Simulation summary

Eu2STe [Pmc21] / SevenNet-l3i5 (machine-learned potential) / ΔEf -1.78 eV/atom
CaLaCu2As2 [P-3m1] / PET-OMat-S (machine-learned potential) / average volume per atom 21.0 A^3/atom
manganese tungstate (MnWO4) [P2/c, No. 13] / r2SCAN / magnetization M 0.00 μ_B/atom
spinel magnesium gallate, (100) facet, terminated by a half-occupied layer of Mg over 2 O, from the bulk band edges / r2SCAN / E_vac − E_VBM 6.94 eV
Ba2AgAu3Ge4 [P-4m2, No. 115] / r2SCAN / shear modulus 32.1 GPa / tensile modulus 83.9 GPa / ν 0.31 / theoretical density 9.21 g/cc / bulk modulus under hydrostatic loading 72.6 GPa / universal anisotropy index A^U 0.27
Ba2Ti7O16 [R-3, No. 148] / r2SCAN / per-atom electron population of the occupied Ba(5p) states 5.8 / DOS-weighted average of E − E_VBM over occupied Ba 5p states -9.91 eV / per-atom electron population of the occupied Ti(3d) states 1.9 / DOS-weighted average of E − E_VBM over occupied Ti 3d states -2.93 eV / per-atom electron population of the occupied O(2p) states 4.9 / DOS-weighted average of E − E_VBM over occupied O 2p states -2.25 eV
Sm4O4Se3 [Amm2], at 300 K / r2SCAN / lattice heat conductivity 5.1 W/m·K / κL (isotopically pure) 5.2 W/m·K / lattice thermal conductivity at a grain size of 100 nm 3.6 W/m·K / lattice thermal diffusivity 2.7 mm²/s / constant-volume volumetric heat capacity ρc_v 1.89 MJ/(m³ K) / heat-capacity-weighted relative anharmonic linewidth (% of phonon frequency) 1.4
Na6MgF8 [Fm-3m, No. 225] / HSE06 / calculated band gap 8.74 eV
RbHgSb [P63/mmc] / r²SCAN+rVV10 / K0 26 GPa
BiCoO(AsO4) [P-1, No. 2], at a temperature of 600 K / r²SCAN+U / 50% thermal conductivity accumulation frequency 39 cm^-1 / 90% thermal conductivity accumulation frequency 170 cm^-1
LiSc3O3 [Pm-3m, No. 221] / r2SCAN / site magnetic moment (max.) 0.25 Bohr magnetons / magnetization 0.22 T / magnitude of the spin polarisation of the Fermi-level density of states 40 % / magnetic energy difference ΔE = E_other − EFM (lowest-energy other order) 6 meV per magnetic atom
SrCa3MgIn3 [R-3m, No. 166], R-3m-ordered, unlike-pair fraction 50% / r2SCAN / ΔEf -0.45 eV/atom
Pd2InSi [Pmmn, No. 59] / r2SCAN / unscreened free-electron (Drude) plasma energy 5.65 eV / minimum unscreened ħω_p over polarizations 4.73 eV / first (lowest) plasmon energy 10.86 eV / quasi-static Q_LSPR (−ε1/ε2) at 633 nm 0.09 / total solar absorptance of an opaque surface 37 % / daylight transmission at 10 nm thickness 26 %
AcPdScSe3 [P21/m, No. 11] / r2SCAN / per-atom electron population of the occupied Pd(4d) states 9.3 / DOS-weighted average of E − E_VBM over occupied Pd 4d states -2.27 eV / per-atom electron population of the occupied Sc(3d) states 1.7 / per-atom electron population of the occupied Ac(6d) states 1.9 / per-atom electron population of the occupied Ac(5f) states 0.4 / DOS-weighted average of E − E_VBM over occupied Ac 5f states -2.93 eV
CuIn3P2Te2 [P-4m2, No. 115], Mg substitutional on Cu, under the most favorable growth conditions for the defect / r²SCAN+rVV10 with HSE06 band edges / midgap formation energy 0.32 eV
RbKSn2Br6 [R3, No. 146] / r²SCAN+rVV10 / electron effective mass m* 1.00 mₑ